Calculated properties

compound  symmetry  system  method  result
rhombohedral Ba2Pt6SiAs  R-3m  -  r²SCAN  11 component of the elastic stiffness tensor in Voigt notation 185 GPa; 12 component of the elastic stiffness tensor in Voigt notation 99.6 GPa; 13 component of the elastic stiffness tensor in Voigt notation 91.3 GPa; 33 component of the elastic stiffness tensor in Voigt notation 169 GPa; 44 component of the elastic stiffness tensor in Voigt notation 25.2 GPa; 14 component of the elastic stiffness tensor in Voigt notation -10.6 GPa
monoclinic Cs2NaAsO4  P21/m  -  HSE  calculated smallest direct band-gap energy Eg,dir 5.64 eV; calculated E_gap with SO coupling 5.62 eV
monoclinic NaAlCr2O8  C2/m  -  r²SCAN  E_above_hull 0.0 meV/atom; cohesive energy (E_coh) 5.05 eV/atom; density 3.06 g/cm³
tetragonal Na2RaSnS4  I-42m  -  r2SCAN+rVV10  principal EFG component Vzz at the Sn site 1.40 ×10²¹ V/m²; EFG asymmetry parameter η at the Sn site 0.00; principal EFG component Vzz at the S site 13.3 ×10²¹ V/m²; EFG asymmetry parameter η at the S site 0.12; S NQCC (absolute value) 22.3 MHz; highest pure quadrupole resonance frequency of sulfur 11.2 MHz
SrO2(001) (I4/mmm) on Ca3SnO(100) (Pm-3m)  -  -  r2SCAN+rVV10 with HSE06 band edges  valence band lineup (SrO2 measured from Ca3SnO) -4.44 eV; conduction band lineup (SrO2 measured from Ca3SnO) 0.03 eV
monoclinic Ag2VO2(PO4)  C2/m  (20-1) facet, outermost layer Ag2O, subsurface 3 O  r²SCAN  surface energy per unit area 0.36 J/m^2
rhombohedral COS  R3m  -  MACE-MPA-0+D3(BJ) (machine-learned potential)  incompressibility 8 GPa
triclinic PdC10N2H10Cl6  P-1  -  r2SCAN+rVV10  mean Bader basin volume V_Bader of N 13.6 Å³; mean Bader basin volume V_Bader of H 5.1 Å³; mean Bader basin volume V_Bader of Pd 18.1 Å³; mean Bader basin volume V_Bader of C 9.7 Å³; mean Bader basin volume V_Bader of Cl 31.1 Å³
tetragonal BaYIn2  P4/mmm  Sr atom occupying a Ba lattice site, 1/8 substitution  r2SCAN+SOC  density of states N(E) averaged over approximately EF ± 0.4 eV 0.602 states/eV per atom
monoclinic Sb2SSe2  Cc  -  GGA-PBEsol  average volume per atom 28.8 A^3/atom
tetragonal Pt2AuCu  P4mm  -  DFT-LDA  density of states N(E) averaged over approximately EF ± 0.2 eV 0.865 states/eV per atom; Fermi-surface average of vF 4.104 10⁵ m/s
monoclinic Mg2HfZrN4  P2/m  n-type carriers  HSE06+SOC  absolute Seebeck coefficient S(T = 300 K) at doping level N = 1e+18 cm⁻³ -480 uV/K; absolute Seebeck coefficient S(T = 300 K) at doping level N = 1e+19 cm⁻³ -287 uV/K; absolute Seebeck coefficient S(T = 300 K) at doping level N = 1e+20 cm⁻³ -120 uV/K; absolute Seebeck coefficient S(T = 300 K) at doping level N = 1e+21 cm⁻³ -31 uV/K